Simulation summary

Positive charge carriers (holes) in Na2 O7 V2 Zn1 (space group P-421m) was studied in r2SCAN + SOC, where its highest power factor normalised by the relaxation time at 300 K equals 7.9 ×10¹⁰ W/(m K² s), its highest power factor normalised by the relaxation time at 600 K equals 14 ×10¹⁰ W/(m K² s) and its highest power factor normalised by the relaxation time at 900 K equals 17 ×10¹⁰ W/(m K² s).
Within HSE06 + SOC, conduction electrons in cristobalite-type GeO2 (space group P41212) is found to have a highest power factor normalised by the relaxation time at 300 K of 2.8 ×10¹⁰ W/(m K² s), a highest power factor normalised by the relaxation time at 600 K of 7.7 ×10¹⁰ W/(m K² s) and a highest power factor normalised by the relaxation time at 900 K of 14 ×10¹⁰ W/(m K² s).
Within r2SCAN + SOC, electrons in ZnInPS (space group R3m) is found to have a highest power factor normalised by the relaxation time at 300 K of 1.5 ×10¹⁰ W/(m K² s), a highest power factor normalised by the relaxation time at 600 K of 4.2 ×10¹⁰ W/(m K² s) and a highest power factor normalised by the relaxation time at 900 K of 7.7 ×10¹⁰ W/(m K² s).
Within HSE06 + SOC, holes in AgScCr2O8 (space group I-4m2) is found to have a highest power factor normalised by the relaxation time at 300 K of 5.3 ×10¹⁰ W/(m K² s), a highest power factor normalised by the relaxation time at 600 K of 9.2 ×10¹⁰ W/(m K² s) and a highest power factor normalised by the relaxation time at 900 K of 9.2 ×10¹⁰ W/(m K² s).
Within HSE06 + SOC, conduction electrons in Cd1 S1 Se1 Zn1 (space group R3m) is found to have a highest power factor normalised by the relaxation time at 300 K of 1.6 ×10¹⁰ W/(m K² s), a highest power factor normalised by the relaxation time at 600 K of 4.3 ×10¹⁰ W/(m K² s) and a highest power factor normalised by the relaxation time at 900 K of 7.7 ×10¹⁰ W/(m K² s).
Within HSE06 + SOC, positive charge carriers (holes) in Ag1 S1 Sc1 Se1 (space group R3m) is found to have a highest power factor normalised by the relaxation time at 300 K of 5.5 ×10¹⁰ W/(m K² s), a highest power factor normalised by the relaxation time at 600 K of 19 ×10¹⁰ W/(m K² s) and a highest power factor normalised by the relaxation time at 900 K of 36 ×10¹⁰ W/(m K² s).
Positive charge carriers (holes) in Bi2 F1 O4 Y1 (space group P4/mmm) was studied in HSE06 + SOC, where its highest power factor normalised by the relaxation time at 300 K equals 27 ×10¹⁰ W/(m K² s), its highest power factor normalised by the relaxation time at 600 K equals 54 ×10¹⁰ W/(m K² s) and its highest power factor normalised by the relaxation time at 900 K equals 75 ×10¹⁰ W/(m K² s).
Within r2SCAN + SOC, conduction electrons in orthorhombic PdSe2 (space group Pbca) (remark: The undoped crystal's own electrons and holes change the coefficient by 10 μV/K or more up to 10²⁰ per cm³ at 300 K, up to 10²⁰ at 600 K and up to 10²⁰ at 900 K, and the second set's often at heavier doping and lower temperature too. Those values hang on the overlap, and on giving electrons and holes the same relaxation time. r2SCAN can close a real gap. HSE06 gives these bands a gap of 0.57 eV) is found to have a highest power factor normalised by the relaxation time at 300 K of 9.3 ×10¹⁰ W/(m K² s), a highest power factor normalised by the relaxation time at 600 K of 25 ×10¹⁰ W/(m K² s) and a highest power factor normalised by the relaxation time at 900 K of 44 ×10¹⁰ W/(m K² s).